Calculated properties

We ran r²SCAN on Sb-121 Moessbauer spectrometry of tetragonal ScPt6Sb (No. 123) and found that its chemical isomer shift of antimony with respect to InSb is 0.64 mm/s, its Sb quadrupole interaction eQV_zz is -1.29 mm/s, its electric field gradient (EFG) Vzz at antimony nuclei is 2.94 ×10²¹ V/m² and its EFG asymmetry (Sb) is 0.00. We ran r²SCAN+rVV10 on Sb-121 Moessbauer spectrometry of orthorhombic SbSe (No. 44) and found that its chemical isomer shift of antimony with respect to InSb is -4.54 mm/s, its Sb quadrupole interaction eQV_zz is 10.83 mm/s, its electric field gradient (EFG) Vzz at antimony nuclei is -24.7 ×10²¹ V/m² and its EFG asymmetry (Sb) is 0.36. When Sb-121 Moessbauer spectrometry of tetragonal Sc2Pt9Sb (No. 123) is calculated with r²SCAN, the chemical isomer shift of antimony with respect to InSb is 0.49 mm/s, the Sb quadrupole interaction eQV_zz is -1.65 mm/s, the electric field gradient (EFG) Vzz at antimony nuclei is 3.77 ×10²¹ V/m² and the EFG asymmetry (Sb) is 0.00. When Sb-121 Moessbauer spectrometry of orthorhombic Na3CaEu2BiSb2 (No. 38) is calculated with r²SCAN+rVV10, the chemical isomer shift of antimony with respect to InSb is 1.49 mm/s, the Sb quadrupole interaction eQV_zz is 0.92 mm/s, the electric field gradient (EFG) Vzz at antimony nuclei is -2.10 ×10²¹ V/m² and the EFG asymmetry (Sb) is 0.14. When the 121Sb Mössbauer spectrum of Hf3Ti2Sb3 (P63/mcm) is calculated with r²SCAN, the chemical isomer shift of antimony with respect to InSb is 2.26 mm/s, the Sb quadrupole interaction eQV_zz is -4.93 mm/s, the electric field gradient (EFG) Vzz at antimony nuclei is 11.3 ×10²¹ V/m² and the EFG asymmetry (Sb) is 0.83. When the 121Sb Mössbauer spectrum of BaPt2BiSb (P21/m) is calculated with r²SCAN+rVV10, the chemical isomer shift of antimony with respect to InSb is 1.18 mm/s, the Sb quadrupole interaction eQV_zz is -1.23 mm/s, the electric field gradient (EFG) Vzz at antimony nuclei is 2.80 ×10²¹ V/m² and the EFG asymmetry (Sb) is 0.82. When Sb-121 Moessbauer spectrometry of monoclinic Mg4PdSb (No. 15) is calculated with r²SCAN, the chemical isomer shift of antimony with respect to InSb is -0.07 mm/s, the Sb quadrupole interaction eQV_zz is -3.65 mm/s, the electric field gradient (EFG) Vzz at antimony nuclei is 8.31 ×10²¹ V/m² and the EFG asymmetry (Sb) is 0.74. When Sb-121 Moessbauer spectrometry of monoclinic Ba3GaSb (No. 12) is calculated with r²SCAN+rVV10, the chemical isomer shift of antimony with respect to InSb is 1.04 mm/s, the Sb quadrupole interaction eQV_zz is -1.71 mm/s, the electric field gradient (EFG) Vzz at antimony nuclei is 3.90 ×10²¹ V/m² and the EFG asymmetry (Sb) is 0.25.